Computed values

Sc₃AuSi₃ (space group C2/m, No. 12); r²SCAN; 3d-projected local density of states at the Fermi level per eV per scandium atom 0.75; 5d-projected local density of states at the Fermi level per eV per gold atom 0.089; 3p-projected local density of states at the Fermi level per eV per silicon atom 0.15